Simulation summary

Zr2NiGa3 [Cm] | r2SCAN | number of electrons in occupied 4p states per Ga atom 2.4 | occupied Ga 4p band center relative to the Fermi level -3.13 eV
NaSbTeO6 [#163] | r2SCAN | number of electrons in occupied 5p states per Te atom 1.3 | mean energy of the filled tellurium 5p states measured from the valence band edge -4.77 eV | number of electrons in occupied 2p states per O atom 5.0 | mean energy of the filled oxygen 2p states measured from the valence band edge -1.91 eV
Sr2CaAg [#63] | r2SCAN | number of electrons in occupied 4d states per Ag atom 9.9 | occupied Ag 4d band center relative to the Fermi level -5.01 eV
ZrSeS2 [#11] | r²SCAN+rVV10 | number of electrons in occupied 4d states per Zr atom 2.8 | number of electrons in occupied 4p states per Se atom 4.6 | mean energy of the filled selenium 4p states measured from the valence band edge -2.60 eV | number of electrons in occupied 3p states per S atom 4.3 | mean energy of the filled sulfur 3p states measured from the valence band edge -3.68 eV
Sr2ZnGa7 [#115] | r2SCAN | number of electrons in occupied 3d states per Zn atom 10 | occupied Zn 3d band center relative to the Fermi level -7.53 eV | number of electrons in occupied 4s states per Ga atom 1.1 | occupied Ga 4s band center relative to the Fermi level -6.65 eV | number of electrons in occupied 4p states per Ga atom 2.4 | occupied Ga 4p band center relative to the Fermi level -3.24 eV
BaNiH6 [R-3m] | r2SCAN | number of electrons in occupied 5p states per Ba atom 6.0 | mean energy of the filled barium 5p states measured from the valence band edge -11.01 eV | number of electrons in occupied 3d states per Ni atom 8.7 | mean energy of the filled nickel 3d states measured from the valence band edge -1.33 eV | number of electrons in occupied 1s states per H atom 1.3 | mean energy of the filled hydrogen 1s states measured from the valence band edge -1.92 eV
LuCuSn [#194] | r2SCAN | number of electrons in occupied 5s states per Sn atom 1.3 | occupied Sn 5s band center relative to the Fermi level -8.16 eV | number of electrons in occupied 5p states per Sn atom 3.3 | occupied Sn 5p band center relative to the Fermi level -2.87 eV
Gd3NiPdAgIn3 [#174] | r2SCAN | number of electrons in occupied 4d states per Pd atom 9.2 | occupied Pd 4d band center relative to the Fermi level -3.51 eV | number of electrons in occupied 4d states per Ag atom 9.7 | occupied Ag 4d band center relative to the Fermi level -5.40 eV | number of electrons in occupied 5s states per In atom 1.2 | occupied In 5s band center relative to the Fermi level -5.75 eV
Rb3Li2GaF9 [#164] | r2SCAN | number of electrons in occupied 2p states per F atom 5.7 | occupied F 2p band center relative to the Fermi level -1.30 eV
Fe3Rh4Al [#47] | r2SCAN | number of electrons in occupied 3d states per Fe atom 6.4 | occupied Fe 3d band center relative to the Fermi level -4.07 eV | number of electrons in occupied 4d states per Rh atom 8.4 | occupied Rh 4d band center relative to the Fermi level -3.38 eV | number of electrons in occupied 3p states per Al atom 2.3 | occupied Al 3p band center relative to the Fermi level -4.40 eV
LaPdPtIn2 [#129] | r2SCAN | number of electrons in occupied 5d states per La atom 1.9 | occupied La 5d band center relative to the Fermi level -2.29 eV | number of electrons in occupied 4f states per La atom 0.2 | occupied La 4f band center relative to the Fermi level -1.62 eV | number of electrons in occupied 4d states per Pd atom 9.3 | occupied Pd 4d band center relative to the Fermi level -3.01 eV
Pa3PuO8 [Pm-3m] | r²SCAN+U | number of electrons in occupied 6d states per Pa atom 1.4 | occupied Pa 6d band center relative to the Fermi level -6.86 eV | number of electrons in occupied 5f states per Pa atom 1.6 | occupied Pa 5f band center relative to the Fermi level -3.56 eV | number of electrons in occupied 6d states per Pu atom 1.2 | occupied Pu 6d band center relative to the Fermi level -6.40 eV
Ca2Cu2Ga [#15] | r2SCAN | number of electrons in occupied 3d states per Cu atom 9.8 | occupied Cu 3d band center relative to the Fermi level -3.07 eV | number of electrons in occupied 4s states per Ga atom 1.6 | occupied Ga 4s band center relative to the Fermi level -6.17 eV | number of electrons in occupied 4p states per Ga atom 3.4 | occupied Ga 4p band center relative to the Fermi level -1.97 eV
Rb2ReBr2Cl4 [#139] | r²SCAN+rVV10 | number of electrons in occupied 4p states per Rb atom 6.0 | mean energy of the filled rubidium 4p states measured from the valence band edge -9.80 eV | number of electrons in occupied 5d states per Re atom 5.0 | mean energy of the filled rhenium 5d states measured from the valence band edge -2.97 eV | number of electrons in occupied 4p states per Br atom 5.4 | mean energy of the filled bromine 4p states measured from the valence band edge -2.24 eV
Sr2ZnUO6 [P21/c] | r2SCAN | number of electrons in occupied 3d states per Zn atom 9.9 | mean energy of the filled zinc 3d states measured from the valence band edge -4.47 eV | number of electrons in occupied 6d states per U atom 1.8 | mean energy of the filled uranium 6d states measured from the valence band edge -3.34 eV | number of electrons in occupied 5f states per U atom 2.5 | mean energy of the filled uranium 5f states measured from the valence band edge -2.03 eV
CeAuGe [P63/mmc] | r2SCAN | number of electrons in occupied 5d states per Ce atom 2.0 | occupied Ce 5d band center relative to the Fermi level -2.94 eV | number of electrons in occupied 4f states per Ce atom 1.2 | occupied Ce 4f band center relative to the Fermi level -0.51 eV | number of electrons in occupied 5d states per Au atom 9.5 | occupied Au 5d band center relative to the Fermi level -5.37 eV
Hg3SnO2F6 [P-3m1] | r²SCAN+rVV10 | number of electrons in occupied 5d states per Hg atom 9.8 | mean energy of the filled mercury 5d states measured from the valence band edge -4.34 eV | number of electrons in occupied 5s states per Sn atom 0.5 | mean energy of the filled tin 5s states measured from the valence band edge -6.87 eV | number of electrons in occupied 5p states per Sn atom 0.7 | mean energy of the filled tin 5p states measured from the valence band edge -4.16 eV
Ba2Au7Ga2 [#12] | r2SCAN | number of electrons in occupied 4p states per Ga atom 2.6 | occupied Ga 4p band center relative to the Fermi level -3.46 eV
MoO2Cl2 [#25] | r²SCAN+rVV10 | number of electrons in occupied 4d states per Mo atom 3.5 | mean energy of the filled molybdenum 4d states measured from the valence band edge -4.15 eV | number of electrons in occupied 2p states per O atom 4.6 | mean energy of the filled oxygen 2p states measured from the valence band edge -3.23 eV | number of electrons in occupied 3p states per Cl atom 5.3 | mean energy of the filled chlorine 3p states measured from the valence band edge -1.14 eV
C16H13ClO3 [P-1] | r²SCAN+rVV10 | number of electrons in occupied 3p states per Cl atom 5.1 | mean energy of the filled chlorine 3p states measured from the valence band edge -3.73 eV
FeTaNb2Se10 [#6] | r²SCAN+rVV10 | number of electrons in occupied 3d states per Fe atom 6.5 | occupied Fe 3d band center relative to the Fermi level -2.77 eV | number of electrons in occupied 5d states per Ta atom 3.9 | number of electrons in occupied 4d states per Nb atom 4.0 | number of electrons in occupied 4p states per Se atom 4.3 | occupied Se 4p band center relative to the Fermi level -3.66 eV
C18H14Cl2N2Zn [#2] | r²SCAN+rVV10 | number of electrons in occupied 2p states per C atom 2.8 | mean energy of the filled carbon 2p states measured from the valence band edge -4.57 eV | number of electrons in occupied 3p states per Cl atom 5.7 | mean energy of the filled chlorine 3p states measured from the valence band edge -1.04 eV
DyMn2Ge2 [#139] | r2SCAN | number of electrons in occupied 4p states per Ge atom 3.3 | occupied Ge 4p band center relative to the Fermi level -3.39 eV
Y2NiPt4Al3 [#115] | r2SCAN | number of electrons in occupied 4d states per Y atom 2.0 | occupied Y 4d band center relative to the Fermi level -2.85 eV | number of electrons in occupied 3d states per Ni atom 8.9 | occupied Ni 3d band center relative to the Fermi level -1.41 eV | number of electrons in occupied 5d states per Pt atom 9.0 | occupied Pt 5d band center relative to the Fermi level -4.04 eV
Ra2YbTaO6 [#225] | r2SCAN | number of electrons in occupied 2p states per O atom 5.1 | mean energy of the filled oxygen 2p states measured from the valence band edge -2.10 eV
BaCu2SiS4 [#23] | r2SCAN | number of electrons in occupied 5p states per Ba atom 6.0 | mean energy of the filled barium 5p states measured from the valence band edge -13.43 eV | number of electrons in occupied 3d states per Cu atom 9.8 | mean energy of the filled copper 3d states measured from the valence band edge -2.12 eV | number of electrons in occupied 3p states per Si atom 2.2 | number of electrons in occupied 3p states per S atom 4.9
La5AuGa2 [I4/mcm] | r2SCAN | number of electrons in occupied 4s states per Ga atom 1.1 | occupied Ga 4s band center relative to the Fermi level -5.99 eV | number of electrons in occupied 4p states per Ga atom 2.1 | occupied Ga 4p band center relative to the Fermi level -1.47 eV
K3Ni2F7 [I4/mmm] | r²SCAN+U | number of electrons in occupied 3p states per K atom 6.0 | mean energy of the filled potassium 3p states measured from the valence band edge -10.53 eV | number of electrons in occupied 3d states per Ni atom 8.2 | mean energy of the filled nickel 3d states measured from the valence band edge -1.41 eV | number of electrons in occupied 2p states per F atom 5.8 | mean energy of the filled fluorine 2p states measured from the valence band edge -2.35 eV
Co2RuGaC [#123] | r2SCAN | number of electrons in occupied 3d states per Co atom 7.7 | occupied Co 3d band center relative to the Fermi level -2.38 eV | number of electrons in occupied 4d states per Ru atom 7.2 | occupied Ru 4d band center relative to the Fermi level -3.22 eV | number of electrons in occupied 4s states per Ga atom 1.2 | occupied Ga 4s band center relative to the Fermi level -7.91 eV
La2AgAu [#11] | r2SCAN | number of electrons in occupied 5d states per Au atom 9.5 | occupied Au 5d band center relative to the Fermi level -5.07 eV
Sr2CrO4 [#14] | r²SCAN+U | number of electrons in occupied 3d states per Cr atom 4.0 | mean energy of the filled chromium 3d states measured from the valence band edge -3.71 eV | number of electrons in occupied 2p states per O atom 5.1 | mean energy of the filled oxygen 2p states measured from the valence band edge -3.58 eV
Ti2RhGa [#123] | r2SCAN | number of electrons in occupied 4p states per Ga atom 2.6 | occupied Ga 4p band center relative to the Fermi level -3.09 eV